DFT results

Formula, Symmetry, Method, "Resistivity × MFP, worst axis [×10⁻¹⁶ Ω m²]"
YAu2Al, "R-3m, no. 166", DFT-r2SCAN, 14.4